| Formula | Symmetry | Theory | D_calc [g/cm³] | E_coh [eV per atom] | Fermi-level density of states [per eV per atom] |
|---|---|---|---|---|---|
| Ta3BeB5 | R32 | r²SCAN | 11.99 | 7.24 | 0.20 |